First-principles data

rhombohedral HgRb<sub>6</sub>Br<sub>8</sub> (space group R-3) by r2SCAN+rVV10 -> unit-cell volume (hexagonal axes, Z = 3) 1657 Å³
1T-iron(II) chloride by r2SCAN+rVV10 -> unit-cell volume 63.15 Å³, number of atoms in the cell 3